Simulation summary

| formula | symmetry | functional | result |
|---|---|---|---|
| TaRu2Pt | C2/m | HSE03 | unit-cell volume (Z = 2) 116.8 Å³; volume per atom 14.60 Å³ |
| CsAuS3 | C2/c | mBEEF | unit-cell volume 678.8 Å³; number of atoms in the cell 20; volume per atom 33.94 Å³ |
| Sc2FeAlC | P4/mmm | DFT-PBEsol | unit-cell volume 73.46 Å³; number of atoms in the cell 5 |
| BaMgPH | P6_3mc | DFT-PBEsol | unit-cell volume (Z = 2) 178.9 Å³ |
| Mg3Te2Se | Cc | r2SCAN+rVV10 | unit-cell volume (24 atoms) 737.5 Å³; volume per atom 30.73 Å³ |
| Ca3Ti2O7 | I4/mmm | DFT-r2SCAN | unit-cell volume (Z = 2) 287.3 Å³ |
| Ba3ZnGe2 | Pnma | DFT-r2SCAN | unit-cell volume (24 atoms) 820.8 Å³ |
| Cs2LiCoF6 | P-3m1 | LDA+U | unit-cell volume (10 atoms) 151.3 Å³ |